formula  space group  case  method  remark  result  measured
PdPtFeTa  I-4m2  -1% biaxial strain in the (001) plane  HSEsol  -  calculated bandgap energy 0.00 eV  -
Sr2GeTe4  P21/m  -  r2SCAN+rVV10  -  effective hole mass parallel to b 0.19 m_0; effective mass of holes at 5° to the bc-plane normal 1.1 m_0; hole mass 5° off the c-axis 1.3 m_0  -
h-BN  -  +1.5% uniaxial strain along [1-100]  G0W0+BSE  -  lowest direct exciton binding energy 0.832 eV; energy of the first bright exciton 5.704 eV; refractive index at λ = 589 nm from the Bethe–Salpeter equation 2.119  unstrained BN (3-coordinated, P63/mmc): refractive index 1.952 (at 589 nm, mean over crystal directions); unstrained BN (hexagonal, P63/mmc): exciton binding energy 130 meV
WMoSSe3  Pm  -1.6% uniaxial strain along [010]  GFN1-xTB (tight binding)  doubtful: it relaxed to a cell whose proportions differ from the given one's by over 8%  electron effective mass m* 0.74 m_0  -
γ-Y2Si2O7  -  Mg-for-Y substitution, in the growth that favours it most  r2SCAN with HSE06 band edges  further charges may be stable  formation energy at the VBM for charge state 0 1.81 eV; formation energy at the VBM for charge state -1 3.51 eV  -
SnMgCa  P-62m  -  r2SCAN  -  reflectivity at 450 nm 60 %; reflectivity at 550 nm 58 %; reflectivity at 633 nm 62 %; reflectivity at 650 nm 62 %  -
MoNb3O8  Cm  -  r2SCAN  -  shortest Nb–O distance 1.83 Å; shortest Mo–O distance 1.96 Å  -
PaLaSi2O8  I-4m2  -  r2SCAN  -  formation enthalpy -3.46 eV atom⁻¹  -
ZnV4C2Sb  P-6m2  -  r2SCAN  -  formation enthalpy -0.34 eV atom⁻¹  -
MnBaF6  R-3m  -  r2SCAN+U  -  average Bader volume per Ba atom 22.7 Å3; average Bader volume per Mn atom 6.2 Å3; average Bader volume per F atom 13.6 Å3  -
MgTb2Ge2  P4/mbm  -  r2SCAN  -  Ge–Ge nearest-neighbor distance 2.51 Å; shortest Mg–Ge distance 2.89 Å; shortest Tb–Ge distance 2.95 Å  -
AuPd4B  C2/c  (22-1) surface plane  r2SCAN  -  surface energy γ 1.43 J/m^2  -
Sn3Ga2Sr2  C2/m  -  r2SCAN  -  stiffness coefficient c46 -7.4 GPa  -
FeErO3  Pnma  at 300 K  r2SCAN+U  -  κ_ph 5.2 W m⁻¹ K⁻¹; κ_L (isotopically pure) 5.2 W m⁻¹ K⁻¹; lattice thermal conductivity κ_L for 100 nm grains 3.5 W m⁻¹ K⁻¹; lattice thermal diffusivity (D_lat) 1.8 mm²/s; C_V per unit volume 2.97 MJ/(m³ K); heat-capacity-weighted relative anharmonic linewidth (% of phonon frequency) 2.5  -
PtGe3P2  P1  -  HSE06  -  calculated bandgap energy 0.43 eV  -
L12 Pb3U  -  neutral U vacancy, 32-atom cell, U-rich  r2SCAN  not the ground state  energy of formation -1.92 eV  -
Pd2PuLaAs2O2  P4mm  -  r2SCAN  -  average partial charge on lanthanum by Bader partitioning 1.99 e; average partial charge on plutonium by Bader partitioning 1.97 e; average partial charge on palladium by Bader partitioning -0.25 e; average partial charge on arsenic by Bader partitioning -0.39 e; average partial charge on oxygen by Bader partitioning -1.34 e  -
Ga4InPt3La2  P-4m2  -  r2SCAN  -  width of the hyperbolic frequency range 0.00 eV; mean ε2 over 800–2500 nm (interband only, no Drude term) 31  -
BeZnPo2  I-42d  (110) surface  r2SCAN+rVV10  -  surface energy γ 0.40 J/m^2  -
RuMn4W5  P4/mmm  -  r2SCAN  the magnetic order is undecided  magnetic moment per atom 0.00 Bohr magnetons per atom  -
CuNiRu  P4mm  -  BEEF-vdW  -  density of electronic states g(E) within roughly 0.2 eV on either side of the Fermi level 1.251 states/eV per atom; spin polarization P close to the Fermi level -8.08 %; highest spin magnetic moment among all atomic sites 0.423 μ_B  -
TcIrLi4O6  C2  -  r2SCAN  -  m*_h (12° off [10−1]) 2.1 m_0; m*_h (12° off [101]) 4.7 m_0; effective hole mass parallel to b 17 m_0  -
Ga4Ni4Y3  Immm  -  r2SCAN  -  magnetic moment per atom 0.04 Bohr magnetons per atom  -
L12 CuNi3  -  Cu–Ni exchange defect, charge: 0  r2SCAN  -  swap energy ΔE_swap for two nearby atoms -0.13 eV  -
PbSm2ZrO7  Pmm2  -  r2SCAN  -  formation enthalpy -3.01 eV atom⁻¹  -
InCuAgSc  F-43m  -2% biaxial strain in the (001) plane  HISS  -  density of electronic states g(E) within roughly 0.2 eV on either side of the Fermi level 0.277 states/eV per atom; average Fermi velocity 7.526 10⁵ m/s; energy relative to the unstrained structure 3.330 meV per atom; mean in-plane stress σ_∥ (positive = tensile) -1.554 GPa  -
Zn2CdS3  I-4m2  -1.5% biaxial strain in the (001) plane  DSH  -  calculated lowest direct band-gap energy E_dir 3.222 eV  -
ZnLuKSe3  Cmcm  -  r2SCAN+U, at the ground state's structure  -  predicted Ce³⁺ 5d level position below the host CBM 0.32 eV  -
CeOCl  P4/nmm  at 600 K  r2SCAN+U  -  phonon frequency below which 50% of the heat is carried 79 cm-1; phonon frequency below which 90% of the heat is carried 363 cm-1  -
SrNa2SeS  P-3m1  2 + 2 superlattice  HSE06  -  average volume per atom 26.2 Å3/atom  -
AmAg3S3  R-3  -  r2SCAN  -  Ag 4d contribution to N(E_F) in states per eV per Ag atom 0.067; Am 6d contribution to N(E_F) in states per eV per Am atom 0.040; Am 5f contribution to N(E_F) in states per eV per Am atom 1.96; S 3p contribution to N(E_F) in states per eV per S atom 0.26  -
LuNiAl2  Cmcm  -  r2SCAN  -  crystallographic density D_x 7.121 g/cm³; average nearest-neighbor distance 2.511 Å; unit cell dimension a 4.009 Å; lattice parameter b 9.873 Å; lattice parameter c 6.778 Å; mean Lu–neighbor distance (13 nearest neighbors) 3.061 Å  -